First-principles data

Crystal  Space group  System  experiment  Method  Remark  Surface electron affinity [eV]
RbCdBr<sub>3</sub> (rubidium cadmium bromide)  Pnma, No. 62  (1 0 0) face, Br termination above Rb, from the bulk band edges  -  r2SCAN+rVV10  -  3.5
BiScS<sub>3</sub> (1 0 -1)  P2<sub>1</sub>/m, No. 11  S termination above ScS, from the bulk band edges  -  r2SCAN+rVV10  -  4.7
Ruddlesden–Popper potassium tetrafluoronickelate(II)  -  (0 0 1) face, 19.4 Å film  -  sX-LDA  not the ground state  0.7
Zn<sub>4</sub>TeSe<sub>3</sub> (1 0 0)  P-43m, No. 215  half a layer of Zn termination above TeSe, from the bulk band edges  -  hybrid DFT (HSE06)  -  3.5
B1 barium telluride (1 1 0)  -  BaTe termination above BaTe, from the bulk band edges  BaTe (cubic, Fm-3m): surface electron affinity 1.43 eV (298 K)  hybrid DFT (HSE06)  -  2.5
BaBePH  P3m1  (11-20) surface, 6.0 Å film  -  DFT (PBEsol)  -  2.8
K<sub>3</sub>CeP<sub>2</sub>S<sub>8</sub> (1 2 -1)  P2<sub>1</sub>/c, No. 14  K<sub>4</sub>S<sub>2</sub> termination above K<sub>2</sub>Ce<sub>2</sub>S<sub>10</sub>, from the bulk band edges  -  r2SCAN+rVV10  -  3.1
monoclinic germanium arsenide (2 0 -1)  C2/m, No. 12  As termination above 2 As, from the bulk band edges  -  hybrid DFT (HSE06)  -  3.9